First-principles data

C4H6ClCuN10 (P2/c)
functional: r2SCAN+rVV10
average Bader charge of Cu: 0.88 e
average Bader charge of C: 0.95 e
average Bader charge of N: -0.46 e
average Bader charge of H: 0.10 e
average Bader charge of Cl: -0.69 e

PdBa6N2 (C2/m)
functional: r2SCAN+rVV10
μ_0M: 0.018 T
spin polarisation at the Fermi level: -15 %

AlBaGeH (P3m1), calculated at 600 K
functional: r2SCAN
lattice thermal conductivity along the a axis within a single 100 nm grain: 3.4 W/mK
lattice thermal conductivity κ_L of an individual 100 nm crystallite along the b axis: 3.4 W/mK
single-grain lattice thermal conductivity κ_l (c axis, 100 nm grain): 2.2 W/mK

AgTeO3 (P2_1/m)
functional: r2SCAN
ΔH_f: -0.80 eV atom⁻¹

fcc Pt (100) on post-perovskite CaPtO3 (011)
functional: r2SCAN+rVV10
shortest interatomic distance across the interface: 2.04 Å
interfacial dipole: 0.308 eV

Hf2CTe (P6_3/mmc)
functional: r2SCAN
tellurium 5p band centre (filled states only, Fermi level at zero): -4.48 eV

OsCoYb2O6 (P-1)
functional: r2SCAN+U
Yb 5d orbital occupancy per atom: 1.0
ytterbium 5d band centre (filled states only, Fermi level at zero): -5.49 eV
Yb 4f orbital occupancy per atom: 13.5
ytterbium 4f band centre (filled states only, Fermi level at zero): -1.16 eV
Co 3d orbital occupancy per atom: 7.2
cobalt 3d band centre (filled states only, Fermi level at zero): -4.18 eV

GaAu3Y4 (Pmm2)
functional: r2SCAN
maximum ρλ over the transport axes: 55.7 ×10⁻¹⁶ Ω m²

RhAsP (P2_1/c), holes in the valence band
functional: HSE06 with spin–orbit coupling
maximum power factor divided by relaxation time at 300 K: 13 ×10¹⁰ W/(m K² s)
maximum power factor divided by relaxation time at 600 K: 41 ×10¹⁰ W/(m K² s)
maximum power factor divided by relaxation time at 900 K: 73 ×10¹⁰ W/(m K² s)

luzonite-type Ga3InAs4, In_Ga, in the growth limit that most favours this defect
functional: r2SCAN+rVV10 with HSE06 band edges
energy of formation for net charge 0 with the electron chemical potential at the VBM: 0.03 eV

Ti5HfC3 (P31m)
functional: r2SCAN
minimum optical phonon frequency ω_min at the Γ point (imaginary modes negative): 169.3 cm^-1

ZrGeO4 (P4/nbm), +1% biaxial strain in the (001) plane
functional: r2SCAN
ΔE vs. the undeformed cell: 2.854 meV/atom
mean in-plane stress σ_∥ (positive = tensile): 4.367 GPa